DFT results

* K₂RbAgOI₂ in I4mm, no. 107: r²SCAN unit cell volume (Z = 2) 483.2 Å³
* thorium platinum silicide ThPt₂Si₂ in I4/mmm, no. 139: r²SCAN unit cell volume (Z = 2) 179.8 Å³, volume per atom 17.98 Å³
* barium lanthanum copper telluride BaLaCuTe₃ in Pnma, no. 62: r²SCAN unit cell volume 816.0 Å³, number of formula units Z 4, volume per atom 34.00 Å³
* barium technetium nitride BaTcN₃ in Cmcm, no. 63: HISS+SOC unit cell volume 318.6 Å³, number of formula units Z 4
* calcite-type ScBO₃: r2SCAN+rVV10 unit cell volume (hexagonal axes, 30 atoms) 298.2 Å³, volume per atom 9.940 Å³
* Rb7EuFe6O2(PO4)8 in P-1: r2SCAN+U unit cell volume (56 atoms) 829.9 Å³
* Y₂La₄Ge₃Se₃ in C2/m, no. 12: HSE06 unit cell volume 679.7 Å³, number of atoms in the cell 24
* In₂Y₂SeS₅ in P1, no. 1: GGA-PBEsol unit cell volume 239.7 Å³, number of atoms in the cell 10
* BaMg2N2 in P-3m1: r²SCAN unit cell volume (5 atoms) 78.29 Å³
* Mg-Pt-Al compound MgPt₂Al₂ in P3̄m1, no. 164: GGA-PBEsol unit cell volume (5 atoms) 82.80 Å³, volume per atom 16.56 Å³
* CuFeAlO4 in P4122: r2SCAN+U unit cell volume 278.6 Å³, number of formula units Z 4, volume per atom 9.950 Å³
* Bi₃Ca₈SbO₂ in Amm2, no. 38: GGA-PBE unit cell volume (Z = 2) 750.3 Å³
* BaYO(BO3) in P-6m2: r²SCAN unit cell volume 100.3 Å³, number of formula units Z 1, volume per atom 14.33 Å³
* beryllium zinc oxide BeZnO₂ in P3m1, no. 156: GGA-PBE unit cell volume (4 atoms) 38.19 Å³
* 2H-SiC in P6₃mc, no. 186: Tersoff (force field) unit cell volume (Z = 2) 41.42 Å³
* Ba₂GeO₂S₂ in P2₁/m, no. 11: HSE06 unit cell volume 316.9 Å³, number of formula units Z 2
* SnZn₃S₂Se₂ in Cmmm, no. 65: GGA-PBEsol unit cell volume (Z = 2) 302.4 Å³
* Hf₂Lu₂BS₃ in P6₃/mmc, no. 194: GGA-PBE unit cell volume 286.1 Å³, number of formula units Z 2
* yttrium aluminum nitride YAl₅N₆ in P2/m, no. 10: PET-MAD-S 1.6+D3(BJ) (machine-learned potential) unit cell volume (Z = 1) 110.8 Å³, volume per atom 9.235 Å³
* TlThTe₂Br in P2₁/m, no. 11: MACE-MPA-0 (machine-learned potential) unit cell volume (10 atoms) 419.8 Å³
* Mg₂SSe in P4̄m2, no. 115: r2SCAN+D3(BJ) unit cell volume 96.15 Å³, number of formula units Z 1, volume per atom 24.04 Å³
* scandium gallium aluminum nitride Sc₂Ga₃AlN₆ in Cmmm, no. 65: PET-OMAD-S (machine-learned potential) unit cell volume 238.9 Å³, number of atoms in the cell 24
* LaIBr in P2₁/m, no. 11: rVV10 unit cell volume 222.7 Å³, number of atoms in the cell 6, volume per atom 37.12 Å³
* rock-salt SrS in Fm3̄m, no. 225: r2SCANh unit cell volume 220.0 Å³, number of atoms in the cell 8